{"compound": "Ru2Ta", "space_group": "Fd-3m", "method": "PET-OMat-S (machine-learned potential)", "cell volume V [Å³]": 374.3, "number of formula units Z": 8}
{"compound": "NbTaY2O8", "space_group": "P-1", "method": "DFT (PBEsol)", "cell volume V [Å³]": 289.5, "number of formula units Z": 2}
{"compound": "VTa7C4", "space_group": "Pm", "method": "PET-MAD-S 1.6 (machine-learned potential)", "cell volume V [Å³]": 160.8, "number of atoms in the cell": 12}
{"compound": "MgIn2S4", "space_group": "Fd-3m", "method": "DFT (PBEsol)", "cell volume V [Å³]": 1245, "number of atoms in the cell": 56}
{"compound": "TiFeCs2S4", "space_group": "Fddd", "method": "r2SCAN+rVV10", "cell volume V (64 atoms) [Å³]": 1918}
{"compound": "Ni2LaGe2", "space_group": "I4/mmm", "method": "DFT (PBEsol)", "cell volume V [Å³]": 169.2, "number of atoms in the cell": 10}
{"compound": "TiSc2O5", "space_group": "Amm2", "method": "r2SCAN meta-GGA", "cell volume V (32 atoms) [Å³]": 399.7, "volume per atom [Å³]": 12.49}
{"compound": "ordered Sn0.25Si0.75O2", "space_group": "P3m1", "method": "SevenNet-0 (machine-learned potential)", "cell volume V (12 atoms) [Å³]": 237.8}
{"compound": "PbGeTeO6", "space_group": "P312", "method": "HSE06 hybrid DFT", "cell volume V (9 atoms) [Å³]": 123.7}
{"compound": "Nb2Ca2O7", "space_group": "Cc", "method": "r2SCAN meta-GGA", "cell volume V (44 atoms) [Å³]": 569.8, "volume per atom [Å³]": 12.95}
{"compound": "ZnBaNaSb", "space_group": "F-43m", "method": "DFT-LDA", "cell volume V [Å³]": 461.1, "number of formula units Z": 4}
{"compound": "Mn2AlSi", "space_group": "Immm", "method": "HSE06 hybrid DFT", "remark": "doubtful: it relaxed to a cell whose proportions differ from the given one's by over 8%", "cell volume V [Å³]": 117.1, "number of formula units Z": 2, "volume per atom [Å³]": 14.64}
{"compound": "ZnAgPdHf", "space_group": "F-43m", "method": "r2SCAN+rVV10", "cell volume V (Z = 4) [Å³]": 263.1}
{"compound": "SnGa2Mg4Ba", "space_group": "P4/mmm", "method": "DFT (PBEsol)", "cell volume V [Å³]": 201.6, "number of formula units Z": 1, "volume per atom [Å³]": 25.20}
{"compound": "SnCoY2O6", "space_group": "P21/c", "method": "r2SCAN+U+rVV10", "cell volume V (20 atoms) [Å³]": 239.0}
{"compound": "Al2Si13P2S2", "space_group": "P-4m2", "method": "HSE06+D3", "cell volume V [Å³]": 378.5, "number of formula units Z": 1, "volume per atom [Å³]": 19.92}
{"compound": "ZrHfCN", "space_group": "R3m", "method": "HSE06 hybrid DFT", "cell volume V (hexagonal axes) [Å³]": 146.6, "number of atoms in the cell": 12}
{"compound": "α-MgSO4", "method": "PET-OMAD-S (machine-learned potential)", "cell volume V (Z = 4) [Å³]": 266.9}
{"compound": "AlCuAg2Sc4", "space_group": "R-3m", "method": "vdW-DF3-opt2", "cell volume V (hexagonal axes, 24 atoms) [Å³]": 452.5, "volume per atom [Å³]": 18.85}
{"compound": "Pb3Ti5", "space_group": "P63/mcm", "method": "r2SCAN meta-GGA", "cell volume V (Z = 2) [Å³]": 319.6}
{"compound": "Ru2Ti", "space_group": "Fd-3m", "method": "HISS+SOC", "cell volume V (24 atoms) [Å³]": 353.5}
{"compound": "TaVO5", "space_group": "Pmn21", "method": "DFT (PBEsol)", "cell volume V [Å³]": 180.3, "number of formula units Z": 2}
{"compound": "Ti2ZrPb3S9", "space_group": "P-3m1", "method": "MACE-MPA-0 (machine-learned potential)", "cell volume V [Å³]": 352.5, "number of atoms in the cell": 15}
{"compound": "MoWZrO8", "space_group": "P3m1", "method": "r2SCAN+D4", "cell volume V (Z = 1) [Å³]": 177.3}